First-principles data

| Compound | Symmetry | Theory | Result |
|---|---|---|---|
| V4La3SrO16 | P-4m2 | r2SCAN meta-GGA | n(O 2p) per atom summed over filled states 4.7; occupied O 2p band center relative to the Fermi level -1.71 eV |
| PuCe3O8 | Cmmm | r²SCAN+U | Pu spin moment magnitude (with SOC) 3.47 Bohr magnetons; total spin moment (SOC included) 3.85 μB per formula unit |